Computed values

AuSrBaGe2Si (space group Fmmm) | r²SCAN | imaginary part of the interband dielectric function at 0.5 eV 26 | imaginary part of the interband dielectric function at 0.75 eV 27 | imaginary part of the interband dielectric function at 1 eV 15 | imaginary part of the interband dielectric function at 1.25 eV 13 | imaginary part of the interband dielectric function at 1.5 eV 13 | imaginary part of the interband dielectric function at 2 eV 16
In4Rh2Ba3 (space group C2/m) | r²SCAN | 46 component of the elastic stiffness tensor in Voigt notation 6.3 GPa
LaCuOSe (lanthanum copper oxyselenide) (space group P4/nmm) | r²SCAN+D4 | m_e* 0.56 m_0
Pt5Fe3 (space group C2/c) | r²SCAN | average Fe Bader charge 0.87 e | average Pt Bader charge -0.52 e
Sc3YO6 (space group P2_1/m), Sc_i center | r²SCAN with HSE06 band edges (remark: further charges may be stable) | zero-phonon energy for hole capture at a centre of charge +2 3.31 eV | d_FC (hole capture, initial charge state +2) 0.73 eV | mean energy of the phonons coupled to hole capture by a centre of charge +2 72 meV | lower bound to the Huang-Rhys S factor for hole capture at a centre in charge state +2 10.2 | classical barrier for nonradiative hole capture in charge state +2 2.27 eV | PL band maximum ħω_max for radiative capture of a VBM hole in charge state +2 2.58 eV
CuCaP4O12 (space group C2/c) | r²SCAN+U | Cu 3d orbital occupancy per atom 9.1 | centroid of the occupied Cu 3d PDOS (E_VBM = 0) -3.04 eV | P 3p orbital occupancy per atom 1.1 | centroid of the occupied P 3p PDOS (E_VBM = 0) -5.84 eV | O 2p orbital occupancy per atom 5.0 | centroid of the occupied O 2p PDOS (E_VBM = 0) -3.04 eV
Ni3SrSi2 (space group P6_3/mmc) | HSE | calculated energy band gap 0.0 eV
RuNb5 (space group P4/mmm) | GGA-PBEsol | C33 325.9 GPa | C44 49.99 GPa | isotropically averaged Drude plasma energy 6.493 eV | basal-plane Drude plasma energy ħω_p 7.025 eV | unscreened plasma frequency along c 5.271 eV | direction-averaged ρλ 7.991 10⁻¹⁶ Ω m²
NiY6Sb2 (space group P-62m), 121Sb Mössbauer resonance | r²SCAN+rVV10 | Sb isomer shift relative to InSb 1.74 mm/s | nuclear quadrupole coupling constant of antimony 1.78 mm/s | EFG tensor eigenvalue V_zz for Sb -4.07 ×10²¹ V/m² | Sb quadrupolar asymmetry parameter η_Q 0.00
W3Rh (space group Pm-3n) | HSE (remark: without LO-TO splitting) | maximum zone-center phonon frequency (no LO-TO splitting) 253 1/cm
MoV2S6 (space group P6_3/mcm) | r²SCAN+rVV10 | calculated density 4.13 g/cm³ | formation energy with respect to competing phases 52 meV per atom | E_coh per atom 4.80 eV atom⁻¹ | N(E_F) 0.52 per eV per atom
Sn4Ga3 (space group C2/m) | r²SCAN | Ga 4s PDOS at E_F (states/eV/Ga atom) 0.073 | Ga 4p PDOS at E_F (states/eV/Ga atom) 0.29 | Sn 5s PDOS at E_F (states/eV/Sn atom) 0.058 | Sn 5p PDOS at E_F (states/eV/Sn atom) 0.44